Calculated properties

Hf2AuC (Pmmn, orthorhombic) | r²SCAN | unit cell volume (8 atoms): 130.8 Å³ | volume per atom: 16.35 Å³
Pd2Tl6S3 (P31m, trigonal) | r2SCAN+rVV10 | unit cell volume: 270.1 Å³ | number of formula units Z: 1 | volume per atom: 24.55 Å³
SrCdAsBr (Pmm2) | PBE+D3(BJ) | unit cell volume: 118.6 Å³ | number of formula units Z: 1
Rb2Ba4O5 (P-3m1, trigonal) | r2SCAN+rVV10 | unit cell volume (11 atoms): 247.3 Å³